DFT results

Formula & Space group & Theory & Result \\
\hline
Sn₂Ge₄SeSTe₄ & Pm & PET-MAD-S 1.6 (machine-learned potential) & unit cell volume (Z = 1) 334.5 Å³ \\
tetragonal tungsten trioxide & P4/ncc & r²SCAN & unit cell volume (16 atoms) 216.6 Å³ \\